{"compound": "rhombohedral Ir1 O6 Sc3", "space_group": "R-3", "method": "r2SCAN+rVV10", "conventional cell volume (hexagonal axes) [Å³]": 698.4, "number of formula units Z": 6}
{"compound": "cubic Ba2 Co1 Se6 Sr1", "space_group": "Fm-3m", "method": "r²SCAN", "conventional cell volume (Z = 4) [Å³]": 1142}
{"compound": "double perovskite Ba2MgWO6", "space_group": "Fm-3m", "method": "r²SCAN", "cell volume (40 atoms) [Å³]": 534.0}
{"compound": "orthorhombic In2 Pd1", "space_group": "Fddd", "method": "MACE-MPA-0 (machine-learned potential)", "volume of the unit cell (Z = 16) [Å³]": 1017}
{"compound": "omega-titanium", "method": "revPBE", "unit-cell volume [Å³]": 52.62, "number of atoms in the cell": 3, "volume per atom [Å³]": 17.54}
{"compound": "trigonal N3 Nb1 Si1 Zr1", "space_group": "P3m1", "method": "vdW-DF3-opt1", "conventional cell volume (Z = 1) [Å³]": 60.54}
{"compound": "orthorhombic Au1 Sn1 Te1", "space_group": "Pmn2_1", "method": "r2SCAN+rVV10", "unit cell volume [Å³]": 160.9, "number of atoms in the cell": 6}
{"compound": "tetragonal C1 Hf3 N2", "space_group": "I4/mmm", "method": "r²SCAN", "conventional cell volume (Z = 2) [Å³]": 142.8, "volume per atom [Å³]": 11.90}
{"compound": "Ba5ZnAl5", "space_group": "P-6m2", "method": "r²SCAN", "cell volume V [Å³]": 358.8, "number of atoms in the cell": 11}
{"compound": "tetragonal Li1 Pt3 Sc4", "space_group": "I4/mmm", "method": "r²SCAN", "unit-cell volume [Å³]": 285.1, "number of atoms in the cell": 16}
{"compound": "BaSrNi2Zn2Ge4", "space_group": "C222", "method": "r2SCAN+rVV10", "unit-cell volume [Å³]": 382.9, "number of formula units Z": 2}
{"compound": "rhombohedral Cu5 Ni2", "space_group": "R-3m", "method": "DFT-LDA", "volume of the unit cell (hexagonal axes, Z = 3) [Å³]": 223.3}